DFT results

ReTc2N (P-6m2) | DFT-r2SCAN | closest Tc–N contact distance: 2.13 Å | closest Re–Tc contact distance: 2.69 Å
MgZr2 (I4/mmm) | DFT-r2SCAN | unscreened Drude plasma frequency ħω_p: 3.60 eV | minimum unscreened plasma energy over polarizations: 3.03 eV | lowest bulk plasmon energy: 13.29 eV | negative of the ratio of the real to the imaginary part of the permittivity at 633 nm: 0.11 | solar absorptivity of the opaque material: 40 % | light transmittance τv of a 10 nm layer: 21 %
C13H8BrNOS (P21) | r²SCAN+rVV10 | electron effective mass at 3° from the normal to the bc plane: 20 m0 | conduction-band effective mass along b: 34 m0
La8InGa2 (C2/m) | DFT-r2SCAN | real dielectric function ε1(633 nm): -7.9 | ε″(633 nm): 26